[r2SCAN+rVV10] C11H12ClN3S2 (space group P-1): bulk modulus = 13 GPa
[DFT-r2SCAN] K3Mo2O7Br (space group P63/mmc): bulk modulus = 29 GPa
[DFT-r2SCAN] ZrTaC2 (space group Fd-3m): bulk modulus = 284 GPa
[DFT-r2SCAN] TbRhZn (space group Pnma): bulk modulus = 110 GPa
[r2SCAN+U] ZnAlVO4 (space group Imma): bulk modulus = 197 GPa
[DFT-PBEsol] Cs4ZnSb2 (space group R-3m): bulk modulus = 11 GPa
[DFT-r2SCAN] bismuth copper oxytelluride (space group P4/nmm): bulk modulus = 75 GPa
[r2SCAN+rVV10] CuFe2SnC2O4F12 (space group C2/c): bulk modulus = 57 GPa